We ran r²SCAN on NbTaB (Cmcm) (remark: metallic, and in good metals electrons carry most of the heat) and found that its Pugh ratio (K/G) is 1.67, its longitudinal sound velocity v_L is 6.10 km s⁻¹, its transverse speed of sound is 3.52 km s⁻¹, its Debye velocity is 3.91 km s⁻¹, its θ_D is 487 K and its minimum lattice thermal conductivity κ_min is 1.3 W/m·K. When Zn3In2O6 (R3m) (+3% biaxial strain in the (0001) plane) is calculated with HSE06, the unit-cell parameter a is 3.510 Å, the lattice parameter c is 40.80 Å, the crystallographic density D_x is 5.973 g/cc, the mean nearest-neighbor separation is 2.018 Å, the shortest center-to-vertex distance in the In coordination polyhedron is 2.027 Å and the distance from indium to the furthest atom in its first coordination sphere is 2.258 Å. We ran HSE06 with spin–orbit coupling on hole transport in Na₄OBr₂ (I4/mmm) (remark: The holes are so heavy that they may hop rather than move in bands, which the calculation assumes) and found that its absolute Seebeck coefficient S(T = 600 K) at doping level N = 1e+18 cm⁻³ is 837 μV/K, its absolute Seebeck coefficient S(T = 600 K) at doping level N = 1e+19 cm⁻³ is 638 μV/K, its absolute Seebeck coefficient S(T = 600 K) at doping level N = 1e+20 cm⁻³ is 440 μV/K and its absolute Seebeck coefficient S(T = 600 K) at doping level N = 1e+21 cm⁻³ is 243 μV/K. When MgNaB₄ (P6/mmm) (spin-orbit: if heavy) is calculated with r2SCAN with the coupling to phonons, the Sommerfeld coefficient γ (r2SCAN, SOC-corrected where applicable) is 5.68 mJ/(mol K²). When Im-3m Nb(100)/Fd-3m Lu₂Ti₂O₇(100) is calculated with r2SCAN+rVV10 (remark: this method failed a lab check: work of separation), the work of separation per unit area is 1.89 J/m². We ran r2SCAN+rVV10 on Sn3Sb8 (R-3m) and found that its D(E_F) is 0.20 per eV per atom. We ran r²SCAN on Ni₆FeTi (P4/mmm) and found that its formation enthalpy is -0.26 eV atom⁻¹. When Ag₄Y₃La (P4/mmm) is calculated with r²SCAN, the compression modulus is 67 GPa. We ran r²SCAN on ZrAg₆F₁₂ (R-3) and found that its second-order elastic constant C11 is 69.9 GPa, its second-order elastic constant C12 is 50.9 GPa, its second-order elastic constant C13 is 53.0 GPa, its second-order elastic constant C33 is 86.6 GPa, its second-order elastic constant C44 is 8.5 GPa and its second-order elastic constant C14 is -0.6 GPa. We ran r²SCAN on ZnSr₂Sb₂ (Cmc2₁) and found that its refractive index n_a (E ∥ a) is 3.258, its index of refraction for b-polarized light is 3.147 and its refractive index n_c (E ∥ c) is 3.200. We ran r2SCAN+rVV10 on VNbCTe₂ (P3m1) and found that its reflectance at a wavelength of 450 nm is 50 %, its reflectance at a wavelength of 550 nm is 45 %, its reflectance at a wavelength of 633 nm is 45 % and its reflectance at a wavelength of 650 nm is 45 %. When P6₃mc MoN(10-10)/Fm-3m SrO(100) is calculated with r2SCAN+rVV10, the minimum interfacial distance is 2.05 Å. When ordered Ba₀.₇₅Ca₀.₂₅Te (Cmmm) is calculated with r²SCAN, the min. optical phonon freq. at Γ (imag. as negative) is 44.16 1/cm, the mean high-frequency relative permittivity is 5.495 and the static refractive index n(0) averaged over directions is 2.344. We ran a learned potential on a-Al₀.₅₈Si₀.₄₂O₁.₇₁ and found that its dens. is 2.578 g/cc, its atomic density (N) is 76.764 atoms/nm³ and its ⟨CN_cation⟩ is 4.218. We ran r2SCAN+rVV10 on C₁₃H₁₈N₆O (P-1) and found that its n(C 2p) per atom summed over filled states is 2.7, its band center ε_2p − E_VBM of occupied C states is -5.42 eV, its n(H 1s) per atom summed over filled states is 0.7, its band center ε_1s − E_VBM of occupied H states is -5.76 eV, its n(O 2p) per atom summed over filled states is 4.8 and its band center ε_2p − E_VBM of occupied O states is -3.56 eV. We ran r2SCAN with HSE06 band edges on a substitutional Ce impurity at the In site (Ce_In) in wurtzite InN (P6₃mc) (remark: further charges may be stable; Its formation energy is below zero at every Fermi level, so either the crystal takes up this defect in bulk, or a competing phase that would limit it isn't listed) and found that its (+1/0) thermodynamic transition level above the valence band edge is 0.67 eV and its (+1/0) thermodynamic transition level below the conduction band edge is 0.00 eV.